Calculated properties

zincblende ZnTe, vacancy–phosphorus complex (VZn–PTe)
functional: HSE06
remark: P_Te–v_Zn can rearrange into a lower defect
binding energy (positive if they attract) (P_Te(-1) + v_Zn(0) → P_Te–v_Zn(-1)): 0.17 eV
binding energy (positive if they attract) (P_Te(-1) + v_Zn(-1) → P_Te–v_Zn(-2)): -0.19 eV
binding energy (positive if they attract) (P_Te(-1) + v_Zn(-2) → P_Te–v_Zn(-3)): -1.39 eV

Zn2In2F7 [C2/m]
functional: r2SCAN
elastic constant (C46): 2.6 GPa

ilmenite NiTiO3 [R-3], Ni 2p3/2 core level
functional: r2SCAN+U
binding energy from the valence band top: 856.11 eV

GeAs4STe6 [P-3m1]
functional: r2SCAN+rVV10
theoretical band gap: 0.4 eV